First-principles data

When Ba3Ti2SnO9 [Pmm2, No. 25] is calculated with vdW-DF2, the unit-cell volume is 220.9 Å³ and the number of formula units Z is 1. When Al7P3Bi2Sb2 [R3m, No. 160] is calculated with PBEsol, the unit-cell volume (hexagonal axes) is 1086 Å³, the number of formula units Z is 3 and the volume per atom is 25.85 Å³. We ran r2SCAN on Rb5GdO4 [Pmmn, No. 59] and found that its unit-cell volume is 507.6 Å³, its number of formula units Z is 2 and its volume per atom is 25.38 Å³. When HfTaC2 [R-3m] is calculated with r2SCAN, the unit-cell volume (hexagonal axes) is 140.7 Å³ and the number of formula units Z is 3. When Rb2NaMoF6 [Fm-3m] is calculated with r2SCAN, the unit-cell volume is 636.4 Å³ and the number of atoms in the cell is 40. When YRh2Sn [I4/mmm] is calculated with HISS, the unit-cell volume is 141.5 Å³ and the number of atoms in the cell is 8. We ran PBE on LuTaO4 (lutetium tantalate) [P2/c, No. 13] and found that its unit-cell volume is 152.6 Å³ and its number of formula units Z is 2. When Sc4O3N [Pm-3m] is calculated with r2SCAN, the unit-cell volume (Z = 1) is 88.32 Å³. When AgScSe2 [P3m1, No. 156] is calculated with PET-OMAD-S+D3(BJ) (machine-learned potential), the unit-cell volume is 88.09 Å³ and the number of formula units Z is 1. We ran PBEsol on Na2PdZnH6 [Fm-3m, No. 225] and found that its unit-cell volume is 376.0 Å³ and its number of formula units Z is 4. We ran r2SCAN on In2AlBAs4 [Amm2, No. 38] and found that its unit-cell volume is 368.0 Å³ and its number of atoms in the cell is 16. When Fe5Ni [P-3m1, No. 164] is calculated with EAM (force field), the unit-cell volume (Z = 1) is 70.02 Å³. We ran PET-MAD-S 1.6 (machine-learned potential) on Ca4HgTe4S [Immm, No. 71] and found that its unit-cell volume is 604.8 Å³ and its number of formula units Z is 2. When NaLiZn3O4 [Cm, No. 8] is calculated with r2SCAN, the unit-cell volume is 204.5 Å³ and the number of formula units Z is 2. When Ga3Al2P3As2 [Imm2, No. 44] is calculated with PBEsol, the unit-cell volume (20 atoms) is 424.4 Å³. When Fe11Co3Ir2 [P4/mmm, No. 123] is calculated with r2SCAN, the unit-cell volume is 193.0 Å³ and the number of atoms in the cell is 16.